Computed values

zinc-blende ZnO by PBE+D3(BJ) => unit cell volume 97.01 Å³, number of atoms in the cell 8
cubic Zn3CdTe4 in P-43m, cubic by bond-order (force field) => unit cell volume 232.0 Å³, number of formula units Z 1
orthorhombic Rb2CuAgHfTe4 in C222, orthorhombic by DFT-PBEsol => unit cell volume (Z = 2) 574.6 Å³
rhombohedral KScSe2 in R-3m, rhombohedral by PET-OMat-S (machine-learned potential) => unit cell volume (hexagonal axes) 319.5 Å³, number of atoms in the cell 12
orthorhombic SrZrO3 (strontium zirconate) in Imma, orthorhombic by DFT-PBEsol => volume of the unit cell 275.1 Å³, number of atoms in the cell 20
tetragonal NbTiZnIn in P4mm, tetragonal by DFT-HSE06 => unit cell volume 69.34 Å³, number of atoms in the cell 4
MgHgTe2 in Cm by SevenNet-0 (machine-learned potential) => volume of the conventional unit cell 571.8 Å³, number of formula units Z 4
orthorhombic KLi2As in Pmmn, orthorhombic by DFT-r2SCAN => unit cell volume (Z = 2) 186.6 Å³, volume per atom 23.32 Å³
cubic perovskite strontium metasilicate by r2SCAN+rVV10 => unit cell volume 48.60 Å³, number of atoms in the cell 5
AgAu2InSb2 in P-4m2 by TM => unit-cell volume 138.7 Å³, number of atoms in the cell 6
Sc3CuO in P4/mbm by DFT-r2SCAN => cell volume V (Z = 2) 160.4 Å³
monoclinic NaMoO3F in P21/m, monoclinic by DFT-r2SCAN => volume of the unit cell 160.6 Å³, number of formula units Z 2
tetragonal HfZrSi2O8 in I-4m2, tetragonal by SCAN => cell volume 258.0 Å³, number of atoms in the cell 24
tetragonal ZrVGe in I4/mmm, tetragonal by DFT-r2SCAN => volume of the unit cell 205.6 Å³, number of atoms in the cell 12
Na2Sb2STe2Se in P1 by AM05 => volume of the unit cell 241.8 Å³, number of formula units Z 1
rhombohedral BaLi4As2 in R-3m, rhombohedral by DFT (LDA) => unit-cell volume (hexagonal axes, 21 atoms) 406.1 Å³
monoclinic Ca4PAsBr2 in P2/m, monoclinic by PET-OMAD-S (machine-learned potential) => cell volume (8 atoms) 213.9 Å³, volume per atom 26.74 Å³
Ta5Ru3 in P4/mmm by DFT-r2SCAN => cell volume 130.3 Å³, number of atoms in the cell 8
hexagonal SrAg3AlGa in P63/mmc, hexagonal by r2SCAN+SOC => unit cell volume (Z = 2) 248.3 Å³
gamma-MoNi3 by PET-OMat-S (machine-learned potential) => cell volume (8 atoms) 94.43 Å³
monoclinic In2GaSb3 in C2/m, monoclinic by DFT-PBEsol => volume of the conventional unit cell (Z = 4) 617.0 Å³
tetragonal Co4Ni4As3P in I4mm, tetragonal by DFT-r2SCAN => unit cell volume 285.1 Å³, number of formula units Z 2
triclinic CsAuI4O12 in P-1, triclinic by DFT-r2SCAN => cell volume V (36 atoms) 623.5 Å³
tetragonal Ta3NbCr2 in P4/mmm, tetragonal by SevenNet-0 (machine-learned potential) => unit-cell volume 97.12 Å³, number of formula units Z 1, volume per atom 16.19 Å³